DFT results

[r2SCAN+rVV10] ordered Sn0.25Ge0.75S (Pm): vibrational free energy at 50 K = 31 meV per atom, vibrational free energy at 100 K = 27 meV per atom, vibrational free energy at 200 K = 6 meV per atom, vibrational free energy at 298 K = -25 meV per atom, vibrational free energy at 600 K = -163 meV per atom, vibrational free energy at 1000 K = -405 meV per atom
[DFT (r2SCAN)] CdBeS2 (cadmium beryllium sulfide) (Pmc2_1): vibrational free energy at 50 K = 50 meV per atom, vibrational free energy at 100 K = 47 meV per atom, vibrational free energy at 200 K = 34 meV per atom, vibrational free energy at 298 K = 12 meV per atom, vibrational free energy at 600 K = -96 meV per atom, vibrational free energy at 1000 K = -296 meV per atom